First-principles data

tetragonal Ti2NbCu in P4/mmm was studied in r²SCAN, where its convex hull distance ΔE_hull equals 78 meV per atom, its cohesive energy (E_coh) equals 4.93 eV per atom, its electronic density of states at the Fermi level N(E_F) equals 1.06 per eV per atom, its bare Sommerfeld coefficient equals 9.96 mJ/(mol K²) and its mass density equals 6.59 g/cm3. Within r²SCAN, orthorhombic YAl in Pbcm is found to have a convex hull distance ΔE_hull of 0.0 meV per atom, a cohesive energy (E_coh) of 4.34 eV per atom, an electronic density of states at the Fermi level N(E_F) of 0.58 per eV per atom, a bare Sommerfeld coefficient of 2.72 mJ/(mol K²) and a mass density of 4.09 g/cm3. In experiments on YAl (Cmcm), the density is 3.921 g/cm³ (X-ray density). Within r²SCAN, monoclinic Ba4SrAu4 in C2/m is found to have a convex hull distance ΔE_hull of 36 meV per atom, a cohesive energy (E_coh) of 3.32 eV per atom, an electronic density of states at the Fermi level N(E_F) of 0.69 per eV per atom, a bare Sommerfeld coefficient of 14.58 mJ/(mol K²), a mass density of 6.58 g/cm3 and a ΔH_f (incl. SOC) of -0.679 eV per atom. tetragonal MgCo2RuC in P4/mmm was studied in r²SCAN, where its convex hull distance ΔE_hull equals 79 meV per atom, its cohesive energy (E_coh) equals 4.98 eV per atom, its electronic density of states at the Fermi level N(E_F) equals 0.54 per eV per atom, its bare Sommerfeld coefficient equals 6.35 mJ/(mol K²) and its mass density equals 7.27 g/cm3. orthorhombic MnTh2N3 in Immm was studied in r²SCAN, where its convex hull distance ΔE_hull equals 0.0 meV per atom, its cohesive energy (E_coh) equals 6.48 eV per atom, its electronic density of states at the Fermi level N(E_F) equals 0.25 per eV per atom, its bare Sommerfeld coefficient equals 3.54 mJ/(mol K²), its mass density equals 10.76 g/cm3 and its ΔH_f (incl. SOC) equals -1.560 eV per atom. Experiment gives it a density of 10.796 g/cm³ (from lattice constants). Within r²SCAN, LaPt2In7 in I4/mmm is found to have a convex hull distance ΔE_hull of 0.0 meV per atom, a cohesive energy (E_coh) of 3.83 eV per atom, an electronic density of states at the Fermi level N(E_F) of 0.31 per eV per atom, a bare Sommerfeld coefficient of 7.3 mJ/(mol K²), a mass density of 9.32 g/cm3 and a ΔH_f (incl. SOC) of -0.609 eV per atom. Within r2SCAN+rVV10, orthorhombic Ba4ZnBi8 in Pmm2 is found to have a convex hull distance ΔE_hull of 46 meV per atom, a cohesive energy (E_coh) of 3.09 eV per atom, an electronic density of states at the Fermi level N(E_F) of 0.32 per eV per atom, a bare Sommerfeld coefficient of 9.9 mJ/(mol K²), a mass density of 8.36 g/cm3 and a ΔH_f (incl. SOC) of -0.720 eV per atom. V12NiPt3 in Pmmm was studied in r²SCAN, where its convex hull distance ΔE_hull equals 16 meV per atom, its cohesive energy (E_coh) equals 5.26 eV per atom, its electronic density of states at the Fermi level N(E_F) equals 1.06 per eV per atom, its bare Sommerfeld coefficient equals 39.8 mJ/(mol K²), its mass density equals 9.67 g/cm3 and its ΔH_f (incl. SOC) equals -0.413 eV per atom. cubic Sc2IrAg in Fm-3m was studied in r²SCAN, where its convex hull distance ΔE_hull equals 14 meV per atom, its cohesive energy (E_coh) equals 5.22 eV per atom, its electronic density of states at the Fermi level N(E_F) equals 0.52 per eV per atom, its bare Sommerfeld coefficient equals 4.88 mJ/(mol K²), its mass density equals 9.02 g/cm3 and its ΔH_f (incl. SOC) equals -0.702 eV per atom. tetragonal YHfRu2 in P4/mmm was studied in r²SCAN, where its convex hull distance ΔE_hull equals 6 meV per atom, its cohesive energy (E_coh) equals 6.37 eV per atom, its electronic density of states at the Fermi level N(E_F) equals 0.38 per eV per atom, its bare Sommerfeld coefficient equals 3.60 mJ/(mol K²), its mass density equals 10.76 g/cm3 and its ΔH_f (incl. SOC) equals -0.601 eV per atom. HoMn4Al8 in I4/mmm was studied in r²SCAN, where its convex hull distance ΔE_hull equals 0.0 meV per atom, its electronic density of states at the Fermi level N(E_F) equals 0.29 per eV per atom, its bare Sommerfeld coefficient equals 9.0 mJ/(mol K²), its mass density equals 4.99 g/cm3 and its net magnetic moment excluding 4f moments equals 0.00 μB per formula unit. Within r²SCAN, orthorhombic WRh3 in Pmmn is found to have a convex hull distance ΔE_hull of 12 meV per atom, a cohesive energy (E_coh) of 6.34 eV per atom, an electronic density of states at the Fermi level N(E_F) of 0.85 per eV per atom, a bare Sommerfeld coefficient of 8.00 mJ/(mol K²), a mass density of 14.53 g/cm3 and a ΔH_f (incl. SOC) of -0.260 eV per atom. orthorhombic Sc12Co5Zn in Immm was studied in r²SCAN, where its convex hull distance ΔE_hull equals 31 meV per atom, its cohesive energy (E_coh) equals 4.26 eV per atom, its electronic density of states at the Fermi level N(E_F) equals 0.81 per eV per atom, its bare Sommerfeld coefficient equals 34.4 mJ/(mol K²) and its mass density equals 4.36 g/cm3. hexagonal MgRh6SiSb3 in P-6m2 was studied in r²SCAN, where its convex hull distance ΔE_hull equals 62 meV per atom, its cohesive energy (E_coh) equals 4.80 eV per atom, its electronic density of states at the Fermi level N(E_F) equals 0.37 per eV per atom, its bare Sommerfeld coefficient equals 9.6 mJ/(mol K²), its mass density equals 9.35 g/cm3 and its ΔH_f (incl. SOC) equals -0.550 eV per atom. tetragonal Ti2GaAl2 in P4/m was studied in r²SCAN, where its convex hull distance ΔE_hull equals 15 meV per atom, its cohesive energy (E_coh) equals 4.36 eV per atom, its electronic density of states at the Fermi level N(E_F) equals 0.55 per eV per atom, its bare Sommerfeld coefficient equals 6.45 mJ/(mol K²) and its mass density equals 4.63 g/cm3. Within r²SCAN, Mo2Cr3B2 in C2/m is found to have a convex hull distance ΔE_hull of 74 meV per atom, a cohesive energy (E_coh) of 5.10 eV per atom, an electronic density of states at the Fermi level N(E_F) of 0.49 per eV per atom, a bare Sommerfeld coefficient of 8.05 mJ/(mol K²) and a mass density of 7.99 g/cm3. Mg14MnZn in Amm2 was studied in r²SCAN, where its convex hull distance ΔE_hull equals 43 meV per atom, its cohesive energy (E_coh) equals 1.77 eV per atom, its electronic density of states at the Fermi level N(E_F) equals 0.37 per eV per atom, its bare Sommerfeld coefficient equals 14.1 mJ/(mol K²) and its mass density equals 2.24 g/cm3. cubic Laves phase HfFe2 was studied in r²SCAN, where its convex hull distance ΔE_hull equals 0.0 meV per atom, its cohesive energy (E_coh) equals 5.49 eV per atom, its electronic density of states at the Fermi level N(E_F) equals 0.47 per eV per atom, its bare Sommerfeld coefficient equals 3.33 mJ/(mol K²), its mass density equals 11.09 g/cm3 and its ΔH_f (incl. SOC) equals -0.261 eV per atom. Within r²SCAN, tetragonal Y2Cu3Ga5 in P-4m2 is found to have a convex hull distance ΔE_hull of 27 meV per atom, a cohesive energy (E_coh) of 3.92 eV per atom, an electronic density of states at the Fermi level N(E_F) of 0.31 per eV per atom, a bare Sommerfeld coefficient of 7.3 mJ/(mol K²) and a mass density of 6.91 g/cm3. orthorhombic Sn3Sb in Imm2 was studied in r2SCAN+rVV10, where its convex hull distance ΔE_hull equals 88 meV per atom, its cohesive energy (E_coh) equals 3.22 eV per atom, its electronic density of states at the Fermi level N(E_F) equals 0.42 per eV per atom, its bare Sommerfeld coefficient equals 3.92 mJ/(mol K²), its mass density equals 7.16 g/cm3 and its ΔH_f (incl. SOC) equals 0.084 eV per atom. Ta14NbSn in Cmmm was studied in r²SCAN, where its convex hull distance ΔE_hull equals 44 meV per atom, its cohesive energy (E_coh) equals 7.58 eV per atom, its electronic density of states at the Fermi level N(E_F) equals 1.12 per eV per atom, its bare Sommerfeld coefficient equals 42.1 mJ/(mol K²), its mass density equals 15.65 g/cm3 and its ΔH_f (incl. SOC) equals -0.019 eV per atom. tetragonal La2MnGa10 in I4/mmm was studied in r²SCAN, where its convex hull distance ΔE_hull equals 12 meV per atom, its cohesive energy (E_coh) equals 3.50 eV per atom, its electronic density of states at the Fermi level N(E_F) equals 0.28 per eV per atom, its bare Sommerfeld coefficient equals 8.6 mJ/(mol K²) and its mass density equals 6.75 g/cm3. Within r²SCAN, tetragonal Sc3PdAl12 in P4/mmm is found to have a convex hull distance ΔE_hull of 50 meV per atom, a cohesive energy (E_coh) of 4.15 eV per atom, an electronic density of states at the Fermi level N(E_F) of 0.28 per eV per atom, a bare Sommerfeld coefficient of 10.4 mJ/(mol K²) and a mass density of 3.54 g/cm3. Within r²SCAN, orthorhombic LuNiAl4 in Cmcm is found to have a convex hull distance ΔE_hull of 8 meV per atom, a cohesive energy (E_coh) of 4.44 eV per atom, an electronic density of states at the Fermi level N(E_F) of 0.30 per eV per atom, a bare Sommerfeld coefficient of 4.26 mJ/(mol K²) and a mass density of 5.73 g/cm3.